DFT results

r2SCAN run on Pt3MnZr2Si4 [P-4m2] finished: crystallographic density Dx = 9.78 g cm⁻³
r2SCAN+rVV10 run on PaY2Cs3Se6 [C2/m] finished: occupation n_5p per Cs atom = 6.0, occupied Cs 5p band centre relative to EF = -10.60 eV, occupation n_4d per Y atom = 1.8, occupation n_6d per Pa atom = 2.4, occupation n_5f per Pa atom = 1.9, occupied Pa 5f band centre relative to EF = -1.44 eV